According to PET-OMAD-S (machine-learned potential), intermetallic YPdZn (Cmcm) (remark: without LO-TO splitting) has a highest optical phonon frequency at Γ of 184 cm^-1.
At the r2SCAN meta-GGA level, TaNi2Rh (Amm2) shows an imaginary part of the interband dielectric function at 0.5 eV of 39, an imaginary part of the interband dielectric function at 0.75 eV of 38, an imaginary part of the interband dielectric function at 1 eV of 36, an imaginary part of the interband dielectric function at 1.25 eV of 41, an imaginary part of the interband dielectric function at 1.5 eV of 40 and an imaginary part of the interband dielectric function at 2 eV of 36.
Experimentally, LaP2 (high-temperature LaAs2 type, Cc) has a density of 4.86 g/cm³ (single crystal). At the r2SCAN meta-GGA level, the lanthanum phosphide LaP2 (P2_1/c) shows a convex hull distance ΔE_hull of 11 meV/atom, a cohesive energy of 4.83 eV atom⁻¹ and a density of 4.83 g/cm^3.
At the HSE06+D3(BJ) level, 1T-TaSe2 (ε_[1-100] = +2%, uniaxial) shows a minimum optical phonon frequency ω_min at the Γ point (imaginary modes negative) of 160.9 cm^-1.